| formula | theory | remark | ρ (Kubo-Greenwood, 300 K) [μΩ-cm] |
|---|---|---|---|
| amorphous Ca59Zr20Mg16P5 | r2SCAN meta-GGA | a learned potential made the glass; the alloy has partly unmixed | 143 |
| Cu9Hf glass | r2SCAN meta-GGA | a learned potential made the glass; some cells are partly ordered | 85.0 |